Calculated properties

## KMo(BO3)2 [R-3]
r2SCAN+U results
hull distance: 71 meV per atom
volumetric mass density: 3.38 g cm⁻³

## BiCdBaF [P4/nmm]
r2SCAN+rVV10 results
hull distance: 0.0 meV per atom
cohesive energy per atom: 3.71 eV/atom
volumetric mass density: 7.54 g cm⁻³
formation energy per atom including spin-orbit coupling: -1.952 eV/atom